Computed values

1. orthorhombic BaAlSi2 in No. 62: DFT (r2SCAN) energy above hull 59 meV/atom, cohesive energy 4.08 eV/atom, states at Fermi level 0.19 per eV per atom, unenhanced Sommerfeld coefficient 1.80 mJ/(mol K²), density 3.83 g/cm³
2. trigonal Na3ScBr6 in No. 163: r²SCAN+rVV10 isochoric heat capacity (50 K) 114 J/(mol K), isochoric heat capacity (100 K) 189 J/(mol K), isochoric heat capacity (200 K) 231 J/(mol K), isochoric heat capacity (298 K) 241 J/(mol K), isochoric heat capacity (600 K) 247 J/(mol K), isochoric heat capacity (1000 K) 249 J/(mol K)
3. tetragonal Co4Ni4N in No. 139, +3.6% uniaxial strain along [001]: PBEsol+DMFT electronic heat capacity coefficient γ 137.97 mJ/(mol K²)
4. triclinic GeV2O6 in No. 2: r²SCAN+U vibrational entropy (50 K) 4.5 J/(mol K), vibrational entropy (100 K) 22.5 J/(mol K), vibrational entropy (200 K) 77.4 J/(mol K), vibrational entropy (298 K) 133.2 J/(mol K), vibrational entropy (600 K) 261.9 J/(mol K), vibrational entropy (1000 K) 369.9 J/(mol K)